Calculated properties

Task: estimate the r2SCAN+rVV10 result for ScNiC2 (P4/nmm).
Answer: unit cell volume 80.69 Å³ and number of formula units Z 2

Q: What does PET-OMat-S (machine-learned potential) give for trigonal NiCo2Mo2Si4 (P3m1)?
A: The unit cell volume is 124.8 Å³ and the number of atoms in the cell is 9.

Task: estimate the r2SCAN+rVV10 result for tetragonal Hg2Ba9Se9 (I4/mmm).
Answer: unit cell volume (Z = 2) 1397 Å³

Q: What does r2SCAN give for tetragonal CoTi5 (P4/mmm)?
A: The unit cell volume (6 atoms) is 95.38 Å³ and the volume per atom is 15.90 Å³.

Q: What does MACE-MPA-0+D3(BJ) (machine-learned potential) give for ScAuSnS4 (Imma)?
A: The unit cell volume is 602.7 Å³ and the number of formula units Z is 4.

Task: estimate the rev-vdW-DF2 result for cubic MoSi15F64 (P-43m).
Answer: unit cell volume (Z = 1) 1284 Å³

Q: What does r2SCAN give for BaSr3Nb4O12 (P4/mmm)?
A: The unit cell volume (20 atoms) is 266.4 Å³.

Task: estimate the r2SCAN result for cubic Nb4Ta3Hf (Im-3m).
Answer: unit cell volume (16 atoms) 295.5 Å³

Task: estimate the rVV10 result for trigonal Ga2Zn2S5 (P-3m1).
Answer: unit cell volume 180.9 Å³, number of formula units Z 1 and volume per atom 20.10 Å³

Q: What does r2SCAN give for tetragonal MgS2 (I4/mcm)?
A: The unit cell volume (12 atoms) is 209.5 Å³ and the volume per atom is 17.46 Å³.

Q: What does LDA give for cubic GaAgMgCa (F-43m)?
A: The unit cell volume (16 atoms) is 315.9 Å³.

Q: What does r2SCAN give for rhombohedral IrBS3 (R-3)?
A: The unit cell volume (hexagonal axes, 30 atoms) is 499.5 Å³.

Task: estimate the LDA result for B4 MgSe.
Answer: unit cell volume (4 atoms) 101.4 Å³

Task: estimate the PBEsol result for hexagonal Mn5Ge (P-62m).
Answer: unit cell volume 64.70 Å³ and number of formula units Z 1

Task: estimate the PET-MAD-S 1.6 (machine-learned potential) result for VMoO5 (I4mm).
Answer: unit cell volume (Z = 2) 228.7 Å³

Q: What does PBEsol give for monoclinic Pb2TeSe5 (C2/c)?
A: The unit cell volume is 898.9 Å³, the number of formula units Z is 4 and the volume per atom is 28.09 Å³.

Task: estimate the MACE-MPA-0 (machine-learned potential) result for orthorhombic Ru2LaNaO6 (Amm2).
Answer: unit cell volume 241.2 Å³, number of formula units Z 2 and volume per atom 12.06 Å³

Task: estimate the r2SCAN result for MgHgS2 (R3m).
Answer: unit cell volume (hexagonal axes) 291.5 Å³ and number of formula units Z 3

Q: What does r2SCAN give for hexagonal Ni4CoTa (P6/mmm)?
A: The unit cell volume (6 atoms) is 69.06 Å³ and the volume per atom is 11.51 Å³.

Q: What does PBE give for hexagonal Mg4PBr5 (P-62m)?
A: The unit cell volume is 291.1 Å³ and the number of formula units Z is 1.

Task: estimate the SevenNet-l3i5 (machine-learned potential) result for Hf3PbO8 (I-42m).
Answer: unit cell volume 281.9 Å³ and number of formula units Z 2

Task: estimate the r2SCAN result for CaScGaSiO6 (P21/c).
Answer: unit cell volume 477.2 Å³ and number of atoms in the cell 40

Task: estimate the r2SCAN result for orthorhombic Cr2PN3 (Cmc2_1).
Answer: unit cell volume 250.3 Å³, number of atoms in the cell 24 and volume per atom 10.43 Å³

Q: What does LDA give for tetragonal Au4V (I4/mmm)?
A: The unit cell volume is 158.4 Å³ and the number of formula units Z is 2.

Task: estimate the r2SCAN+D4 result for S4O7F8 (P1).
Answer: unit cell volume (19 atoms) 273.6 Å³

Task: estimate the r2SCAN result for orthorhombic AlNiAuMn (Pmmm) (remark: not the ground state; doubtful: it relaxed to a cell whose proportions differ from the given one's by over 8%).
Answer: unit cell volume 56.45 Å³ and number of atoms in the cell 4

Q: What does PBEsol give for NaICl (P1)?
A: The unit cell volume is 190.5 Å³, the number of atoms in the cell is 6 and the volume per atom is 31.75 Å³.

Q: What does r2SCAN give for monoclinic AlGa2Sr2 (C2/m)?
A: The unit cell volume is 567.8 Å³ and the number of formula units Z is 4.

Q: What does r2SCAN+rVV10 give for triclinic AuN2Te (P-1)?
A: The unit cell volume is 206.3 Å³ and the number of formula units Z is 2.

Q: What does r2SCAN+D3(BJ) give for tetragonal TeO2H2 (P4/mmm) (remark: doubtful: two programs disagree under rev-vdW-DF2)?
A: The unit cell volume (Z = 1) is 106.9 Å³.

Q: What does r2SCAN give for tetragonal FeWV6 (P4/mmm)?
A: The unit cell volume is 104.8 Å³, the number of atoms in the cell is 8 and the volume per atom is 13.10 Å³.

Q: What does PET-OMat-S (machine-learned potential) give for TiCoMoAl (F-43m)?
A: The unit cell volume (Z = 4) is 229.2 Å³.